LDA run on Pb2Cs2STe2 [C2/m, No. 12] (remark: doubtful: it includes the strain energy of another functional's geometry) finished: formation enthalpy = -0.68 eV/atom
PBEsol run on Pt4V3 [I4/mmm, No. 139] finished: formation enthalpy = -0.41 eV/atom
r²SCAN+rVV10 run on VCsH2Br8 [P-1, No. 2] finished: formation enthalpy = -0.82 eV/atom
rVV10 run on CuTlSe2 [I-42d] finished: formation enthalpy = -0.19 eV/atom [expt.: formation enthalpy -97.91 kJ/mol (298 K, EMF)]
r²SCAN run on Rh6MgGeAs3 [P-6m2, No. 187] finished: formation enthalpy = -0.60 eV/atom
MACE-MPA-0 (machine-learned potential) run on SnCo2Pd5 [I4/mmm, No. 139] finished: formation enthalpy = -0.19 eV/atom
PBEsol run on SrCoMgGa2 [P4/mmm] finished: formation enthalpy = -0.28 eV/atom
HSE06+D3(BJ) run on HfSnSSe3 [Cm] finished: formation enthalpy = -1.07 eV/atom
r²SCAN run on Pd6Ti2ZrMg3 [Immm, No. 71] finished: formation enthalpy = -0.64 eV/atom
r²SCAN run on Ga3YGe [P63mc, No. 186] finished: formation enthalpy = -0.45 eV/atom
r²SCAN+rVV10 run on Sn3Sc2Te6 [C2/m, No. 12] finished: formation enthalpy = -0.74 eV/atom
r²SCAN run on SrY3In4 [P4/mmm] finished: formation enthalpy = -0.56 eV/atom
r²SCAN+U run on FeGeO3 clinopyroxene [C2/c] finished: formation enthalpy = -1.77 eV/atom
r²SCAN run on Ba3Cu [Cmmm] finished: formation enthalpy = 0.09 eV/atom
r²SCAN+U+rVV10 run on MnCoO4 [C2/m, No. 12] finished: formation enthalpy = -1.28 eV/atom
r²SCAN+rVV10 run on Tl4YCl7 [C2/m] finished: formation enthalpy = -1.68 eV/atom
r²SCAN+rVV10 run on ZnBa2Si2O7 [C2/c, No. 15] finished: formation enthalpy = -3.05 eV/atom
r²SCAN run on AlZn2Pt2PdTi3 [Amm2, No. 38] finished: formation enthalpy = -0.77 eV/atom
r²SCAN+U run on MnMgGe3O8 [P63mc, No. 186] finished: formation enthalpy = -2.09 eV/atom
r²SCAN run on Cr4MgLiSe8 [F-43m, No. 216] finished: formation enthalpy = -0.97 eV/atom
r²SCAN run on NaTa3N5 [Cmcm] finished: formation enthalpy = -1.17 eV/atom
r²SCAN run on AuPd3Eu2Ge4 [P-4m2, No. 115] finished: formation enthalpy = -0.71 eV/atom
PBEsol run on Na4ZnSb2 [R-3m] finished: formation enthalpy = -0.31 eV/atom
r²SCAN run on AmCe4N5 [I4/mmm, No. 139] finished: formation enthalpy = -1.62 eV/atom